Calculated properties

We ran GGA-PBEsol on cubic SrPbNiWO6 in #216 and found that its unit cell volume is 487.7 Å³ and its number of formula units Z is 4.

We ran AM05 on delafossite cuprous aluminate in #166 and found that its unit cell volume (hexagonal axes) is 120.1 Å³ and its number of formula units Z is 3.

When pyrite-type silicon dioxide is calculated with MS-PBEl, the unit cell volume (12 atoms) is 89.27 Å³.

When orthorhombic MgY3O in #47 is calculated with rMS-RPBEl, the unit cell volume (Z = 1) is 119.1 Å³.

When CuAu-ordered InGaSb2 is calculated with MACE-MPA-0 (machine-learned potential), the unit cell volume is 131.4 Å³, the number of formula units Z is 1 and the volume per atom is 32.86 Å³.

We ran r²SCAN on LaHg2 in P6/mmm and found that its unit cell volume (3 atoms) is 79.56 Å³ and its volume per atom is 26.52 Å³.

We ran vdW-DF-cx on trigonal HfNb2Te6 in #162 and found that its unit cell volume (9 atoms) is 242.0 Å³.

We ran DFT-LDA on tetragonal CrVNbN3 in #107 and found that its unit cell volume (12 atoms) is 108.5 Å³.